First-principles data

When hexagonal Ga2La (space group P6/mmm, hexagonal) is calculated with GGA-PBEsol, the computed band gap is 0.00 eV. In the lab, Ga2La (P6/mmm) shows a band gap of 0 eV (a metal, no gap).

When orthorhombic AlBa3HO4 (space group Pnma, orthorhombic) is calculated with r²SCAN, the mean Bader basin volume (Ba) is 24.2 Å³, the mean Bader basin volume (Al) is 3.4 Å³, the mean Bader basin volume (O) is 16.5 Å³ and the mean Bader basin volume (H) is 13.4 Å³.